Calculated properties

r2SCAN+rVV10 run on K₂S₅ (potassium pentasulfide) (space group P2₁2₁2₁) finished: calculated Kane energy of the transition across the least direct gap = 0.09 eV
r2SCAN+rVV10 run on La₂CaGeCl₄ (space group R-3m) finished: calculated Kane energy of the transition across the least direct gap = 1.06 eV
DFT-r2SCAN run on Sr₂O₂F₂ (space group C2/m) finished: calculated Kane energy of the transition across the least direct gap = 0.14 eV
r2SCAN+D4 run on ordered W₀.₅Mo₀.₅S₂ (space group P-6m2) finished: calculated Kane energy of the transition across the least direct gap = 0.24 eV, calculated height of the onset of absorption above the band gap = 0.80 eV
DFT-r2SCAN run on KAg2PS4 (space group I-42m), gap: HSE06, wavelength: 1064, thickness: 500 finished: calculated Kane energy of the transition across the least direct gap = 0.00 eV
r2SCAN+rVV10 run on GaInCdSe₄ (space group I-4) finished: calculated Kane energy of the transition across the least direct gap = 5.01 eV, calculated height of the onset of absorption above the band gap = 0.10 eV
r2SCAN+rVV10 run on CuP₄S₃Br (space group P-1) finished: calculated Kane energy of the transition across the least direct gap = 0.11 eV
r2SCAN+rVV10 run on Sn₂InCl₅ (space group P2₁/c) finished: calculated Kane energy of the transition across the least direct gap = 0.00 eV
DFT-r2SCAN run on CaBe2N2 (space group P-3m1) finished: calculated Kane energy of the transition across the least direct gap = 1.39 eV
DFT-r2SCAN run on CdK₆O₄ (space group P6₃mc) finished: calculated Kane energy of the transition across the least direct gap = 2.44 eV
DFT-r2SCAN run on ordered Sr₀.₅Ca₀.₅TiO₃ (space group Cmcm) finished: calculated Kane energy of the transition across the least direct gap = 0.00 eV
r2SCAN+rVV10 run on Cd₂PCl₂ (space group P2₁/c) finished: calculated Kane energy of the transition across the least direct gap = 0.00 eV
r2SCAN+rVV10 run on ZnLi₂SiS₄ (space group Pc), gap: HSE06, wavelength: 1030, thickness: 500 finished: calculated Kane energy of the transition across the least direct gap = 0.00 eV
r2SCAN+rVV10 run on CsTaB2O6 (space group Cc), gap: HSE06, wavelength: 589, thickness: 500 finished: calculated Kane energy of the transition across the least direct gap = 0.00 eV
r2SCAN+rVV10 run on ReNb₂KSe₆ (space group P-6) finished: calculated Kane energy of the transition across the least direct gap = 2.39 eV, calculated height of the onset of absorption above the band gap = 0.00 eV
r2SCAN+D4 run on BiTeI (bismuth telluride iodide) (space group P3m1), gap: HSE06, wavelength: 589, thickness: 500 finished: calculated Kane energy of the transition across the least direct gap = 0.77 eV
r2SCAN+rVV10 run on Sn3TeSe5 (space group P31m) finished: calculated Kane energy of the transition across the least direct gap = 0.02 eV, calculated height of the onset of absorption above the band gap = 0.49 eV
r2SCAN+U run on V₂SiO₄ (space group Fd-3m), gap: HSE06, wavelength: 589, thickness: 500 finished: calculated Kane energy of the transition across the least direct gap = 0.39 eV
r2SCAN+rVV10 run on rhombohedral perovskite cesium germanium trichloride, gap: HSE06, wavelength: 589, thickness: 500 finished: calculated Kane energy of the transition across the least direct gap = 5.56 eV
r2SCAN+rVV10 run on rhombohedral BaTiO3 (space group R3m), gap: G0W0, wavelength: 589, thickness: 500 finished: calculated Kane energy of the transition across the least direct gap = 0.26 eV
r2SCAN+rVV10 run on SnAl₂CdSb₄ (space group I-42m) finished: calculated Kane energy of the transition across the least direct gap = 10.01 eV, calculated height of the onset of absorption above the band gap = 0.33 eV
DFT-r2SCAN run on GaBP2 (space group R3m) finished: calculated Kane energy of the transition across the least direct gap = 0.22 eV
r2SCAN+rVV10 run on Sr₂Sb₂O₂Se₃ (space group C2/m) finished: calculated Kane energy of the transition across the least direct gap = 1.63 eV
DFT-r2SCAN run on SnSrSeS (space group P4mm), gap: own, wavelength: 589, thickness: 500 finished: calculated Kane energy of the transition across the least direct gap = 2.35 eV
r2SCAN+D4 run on NbSBr₃ (space group P6₃/m) finished: calculated Kane energy of the transition across the least direct gap = 1.18 eV
DFT-r2SCAN run on SnBa₂P₂F₂ (space group P-4m2), gap: HSE06, wavelength: 589, thickness: 500 finished: calculated Kane energy of the transition across the least direct gap = 0.38 eV
DFT-r2SCAN run on CuPt-ordered Ga2AsP (space group R3m) finished: calculated Kane energy of the transition across the least direct gap = 3.93 eV
DFT-r2SCAN run on CaTa₂O₆ (calcium metatantalate) (space group P-31m), gap: HSE06, wavelength: 589, thickness: 500 finished: calculated Kane energy of the transition across the least direct gap = 0.23 eV
DFT-r2SCAN run on SrAg₂O₂ (space group I4₁/amd) finished: calculated Kane energy of the transition across the least direct gap = 0.00 eV, calculated height of the onset of absorption above the band gap = 0.58 eV
r2SCAN+rVV10 run on Nb₂BaTe₄ (space group Pmm2) finished: calculated Kane energy of the transition across the least direct gap = 0.17 eV
r2SCAN+rVV10 run on Cs2CuAuSe6 (space group C2), gap: HSE06, wavelength: 589, thickness: 500 finished: calculated Kane energy of the transition across the least direct gap = 0.29 eV